{"compound": "gold monoselenide (AuSe)", "space_group": "C2/m, no. 12", "method": "r2SCAN+rVV10", "monolayer electron affinity χ [eV]": 4.61, "layer thickness between outermost atomic planes [angstrom]": 2.76, "repeat distance per layer in the bulk [angstrom]": 4.01, "shortest interlayer contact [angstrom]": 3.42}
{"compound": "Cu2SnTe2", "space_group": "C2/c, no. 15", "method": "r2SCAN+rVV10", "monolayer electron affinity χ [eV]": 3.68, "layer thickness between outermost atomic planes [angstrom]": 3.41, "repeat distance per layer in the bulk [angstrom]": 6.51, "shortest interlayer contact [angstrom]": 3.42}
{"compound": "Ga2SnI6", "space_group": "R3, no. 146", "method": "r2SCAN+rVV10", "monolayer electron affinity χ [eV]": 3.56, "layer thickness between outermost atomic planes [angstrom]": 4.23, "strain ε of the layer when freed from the bulk [%]": 0.2, "repeat distance per layer in the bulk [angstrom]": 7.68, "shortest interlayer contact [angstrom]": 4.25}
{"compound": "Ce(SO4)2·4H2O", "space_group": "Fddd, no. 70", "method": "r2SCAN+rVV10", "monolayer electron affinity χ [eV]": 5.95, "layer thickness between outermost atomic planes [angstrom]": 5.11, "repeat distance per layer in the bulk [angstrom]": 6.67, "shortest interlayer contact [angstrom]": 1.67}
{"compound": "niobium ditelluride (NbTe2)", "space_group": "P-6m2, no. 187", "method": "r2SCAN+rVV10", "monolayer electron affinity χ [eV]": 5.10, "M_tot (monolayer) [μB per formula unit]": 1, "layer thickness between outermost atomic planes [angstrom]": 3.66, "strain ε of the layer when freed from the bulk [%]": -0.2, "repeat distance per layer in the bulk [angstrom]": 6.93, "shortest interlayer contact [angstrom]": 3.91}
{"compound": "LaH2I", "space_group": "R-3m, no. 166", "method": "r2SCAN+rVV10", "monolayer electron affinity χ [eV]": 3.77, "layer thickness between outermost atomic planes [angstrom]": 7.91, "strain ε of the layer when freed from the bulk [%]": 0.0, "repeat distance per layer in the bulk [angstrom]": 11.36, "shortest interlayer contact [angstrom]": 4.19}
{"compound": "Mn2VI6", "space_group": "C2/m, no. 12", "method": "r2SCAN+U+rVV10", "monolayer electron affinity χ [eV]": 3.22, "M_tot (monolayer) [μB per formula unit]": 13, "layer thickness between outermost atomic planes [angstrom]": 3.36, "strain ε of the layer when freed from the bulk [%]": 0.0, "repeat distance per layer in the bulk [angstrom]": 6.83, "shortest interlayer contact [angstrom]": 4.23}